Computed values

Formula & Symmetry & System & Method & Result \\
\hline
Li2As & Fm-3m & - & PBEsol with the coupling to phonons & Sommerfeld coefficient 11.30 mJ/(mol K²) \\
Cs4RaU3O12 & Cm & no spin & r2SCAN+rVV10 & calculated E_gap 2.0 eV \\
Ba2AcN2 & P-3m1 & - & phonons alone in PBEsol, at 300 K & electron λ_mfp(300 K) 3.7 nm \\
Sr2CdBr6 & R-3m & - & HSE06+D3 & atomic volume 32 Å^3/atom \\